{"formula": "Rh3SnB", "sg": "I4/mcm", "xc": "r2SCAN", "ΔEf [eV per atom]": -0.45}
{"formula": "orthorhombic Pt5Mn", "sg": "Cmmm", "xc": "r2SCAN+rVV10", "ΔEf [eV per atom]": -0.36}
{"formula": "tetragonal CoFe8", "sg": "I4/mmm", "xc": "r2SCAN", "ΔEf [eV per atom]": -0.06}
{"formula": "Mo0.5Rh0.5O2", "sg": "P42/mnm", "case": "random alloy", "xc": "r2SCAN+U", "ΔEf [eV per atom]": -1.58}